Simulation summary

compound, space group, case, theory, result
Ba3InSe4Br, #140, nitrogen on the selenium site (N_Se), DD-RSH-CAM, E(+2/+3) - E_VBM 0.76 eV; E_CBM - E(+2/+3) 2.96 eV; E(+1/+2) - E_VBM 1.13 eV; E_CBM - E(+1/+2) 2.59 eV; E(0/+1) - E_VBM 1.64 eV; E_CBM - E(0/+1) 2.08 eV
mercurous sulfate, #13, -, r2SCAN and r2SCAN+rVV10, static dielectric constant 11.3
NaYPuBr6, P-31c, -, r2SCAN+rVV10, magnitude of m_s(Pu) with SOC 5.25 μB; spin contribution to the total magnetic moment with SOC 5.86 μB per formula unit
Mo2SiP, #14, 2:2 superlattice, PET-OMAD-S (machine-learned potential), Hill-averaged shear modulus G_H 107.1 GPa; Hill Young's modulus E_H 273.0 GPa; Poisson's ratio (Hill) 0.274; longitudinal wave velocity of the polycrystalline aggregate 6.903 km/s; aggregate shear-wave velocity V_S 3.849 km/s; Debye temperature (elastic) 524.3 K